Calculated properties

As₂TeSe₂ in R-3m (temperature: 600, doping: 20) was studied in r2SCAN, where its n-type S²σ along the optimal axis normalised to the polycrystalline value equals 1.27.